DFT results

Q: What does MACE-MPA-0 (machine-learned potential) give for RbNa$_5$ in P$\bar{3}$m1, no. 164?
A: The cell volume is 271.2 Å³ and the number of atoms in the cell is 6.